crystal & space group & system & method & result \\
\hline
Mg$_{14}$AgIn & P4/mmm & - & DFT-r2SCAN & R(450 nm) 89 %; R(550 nm) 90 %; R(633 nm) 90 %; R(650 nm) 90 % \\
LiAuPo & F$\bar{4}$3m & - & DFT-HSE06 & calculated energy band gap 0.00 eV \\
Mg$_3$GaN & Pm$\bar{3}$m & - & AM05 & min. optical phonon freq. at Γ (imag. as negative) 154.7 cm⁻¹ \\
SrPd4Pt & Cmmm & - & DFT-r2SCAN & PDOS(E$_F$) of strontium 4d orbitals per eV per atom of Sr 0.18; PDOS(E$_F$) of palladium 4d orbitals per eV per atom of Pd 0.85; PDOS(E$_F$) of platinum 5d orbitals per eV per atom of Pt 0.89 \\
IrZn$_2$Sb & P2$_1$ & - & r2SCAN+rVV10 & average volume per atom 17.1 Å³/atom \\
Sr2AlGeP & P21/m & B on Ge's site, in the growth that favours it most & r2SCAN+rVV10 with HSE06 band edges & E$_{form}$ at the VBM (q = +1) 2.87 eV; E$_{form}$ at the VBM (q = 0) 2.65 eV; E$_{form}$ at the VBM (q = -1) 3.03 eV \\
C15 CsBi$_2$ & - & - & r2SCAN+rVV10 & D$_{calc}$ 8.00 g/cm^3; cohesion energy 2.33 eV atom⁻¹; density of states at the Fermi energy 0.43 per eV per atom \\
Pu$_7$PBr$_{12}$ & R$\bar{3}$ & - & r2SCAN+U & PDOS(E$_F$) of plutonium 6d orbitals per eV per atom of Pu 0.30; PDOS(E$_F$) of plutonium 5f orbitals per eV per atom of Pu 1.92; PDOS(E$_F$) of phosphorus 3p orbitals per eV per atom of P 0.028; PDOS(E$_F$) of bromine 4p orbitals per eV per atom of Br 0.023 \\
calcium metaplumbate & C2/m & - & r2SCAN+rVV10 & formation enthalpy -1.93 eV atom⁻¹ \\
RhPd6Au & P4/mmm & - & DFT-r2SCAN & incompressibility 185 GPa \\
C$_{24}$H$_{34}$CoN$_2$O$_{10}$ & P$\bar{1}$ & - & r2SCAN+rVV10 & electron effective mass along a direction 2° from [011] 10 m_0 \\
V$_2$MnCo$_3$Ga$_2$ & Pn$\bar{3}$m & - & DFT-r2SCAN & shear modulus of elasticity 107 GPa; elastic modulus (E) 267 GPa; Poisson's ratio (μ) 0.25; D$_{calc}$ 8.27 g/cm^3; bulk modulus under hydrostatic loading 177 GPa; elastic anisotropy index Aᵁ 0.83 \\